DFT results

GGA-PBEsol gives Cd2P3I (C2/c) a unit cell volume (Z = 4) of 560.5 Å³ and a volume per atom of 23.35 Å³.
GGA-PBEsol predicts that Bi2Ba2O5 (P2_1/c) has a unit cell volume (18 atoms) of 331.3 Å³.
EAM (force field) gives AlTa (P-6m2) (remark: doubtful: it relaxed to a cell whose proportions differ from the given one's by over 8%) a unit cell volume of 35.13 Å³ and a number of formula units Z of 1.
GGA-PBEsol gives alpha-germanium monotelluride (R3m) a unit cell volume (hexagonal axes, 6 atoms) of 155.9 Å³ and a volume per atom of 25.99 Å³.
GGA-PBEsol predicts that GaPd2Mg (Fm-3m) has a unit cell volume (16 atoms) of 235.2 Å³.
PET-OMAD-S (machine-learned potential) predicts that Ga2AgS3Br (Cm) has a unit cell volume of 324.8 Å³, a number of atoms in the cell of 14 and a volume per atom of 23.20 Å³.
GFN1-xTB (tight binding) predicts that SC16 gallium(III) arsenide has a unit cell volume (16 atoms) of 353.3 Å³.
r2SCAN+U predicts that NiF3 (nickel trifluoride) (C2/c) has a unit cell volume of 170.7 Å³, a number of formula units Z of 4 and a volume per atom of 10.67 Å³.
r²SCAN predicts that TiMo2B6 (R-3m) has a unit cell volume (hexagonal axes) of 240.3 Å³, a number of atoms in the cell of 27 and a volume per atom of 8.900 Å³.
PET-MAD-S 1.6+D3(BJ) (machine-learned potential) predicts that AlIn2GaN4 (Cm) has a unit cell volume of 207.2 Å³ and a number of formula units Z of 2.
r²SCAN predicts that Ho4Ni13C4 (Cmmm) has a unit cell volume (42 atoms) of 525.8 Å³.
r²SCAN predicts that Cs3Cr2H9 (P63/mmc) has a unit cell volume (Z = 2) of 535.1 Å³.
r²SCAN gives orthorhombic RuMoP a unit cell volume (12 atoms) of 161.9 Å³.
r²SCAN predicts that Sn2GeSi (P4/nmm) has a unit cell volume of 182.8 Å³ and a number of formula units Z of 2.
r²SCAN predicts that Y2SrSe4 (P2/m) has a unit cell volume of 212.9 Å³ and a number of formula units Z of 1.
revPBE predicts that ZrTe3O8 (Ia-3) has a unit cell volume (Z = 8) of 1673 Å³.
GGA-PBEsol gives TiZrSi2O8 (I-4m2) a unit cell volume of 248.1 Å³ and a number of formula units Z of 2.
GGA-PBEsol gives Ag5LaTe4 (C2/m) a unit cell volume of 539.4 Å³ and a number of atoms in the cell of 20.
LDA gives NbTaP2 (C2) a unit cell volume of 366.0 Å³ and a number of formula units Z of 6.
GGA-PBE predicts that ordered Mg0.8Zn0.2O (I4/m) has a unit cell volume (20 atoms) of 194.1 Å³.
r2SCAN+rVV10 gives C12H24MnN10O10 (P-1) a unit cell volume (Z = 1) of 492.5 Å³ and a volume per atom of 8.640 Å³.
r2SCAN+U predicts that CsCuFeF6 (P-1) has a unit cell volume of 281.5 Å³, a number of atoms in the cell of 18 and a volume per atom of 15.64 Å³.
r2SCAN+rVV10 predicts that BaPdS2 (Cmcm) has a unit cell volume (16 atoms) of 405.3 Å³.
r²SCAN predicts that MgBa2H6 (P-3m1) has a unit cell volume of 126.3 Å³, a number of formula units Z of 1 and a volume per atom of 14.04 Å³.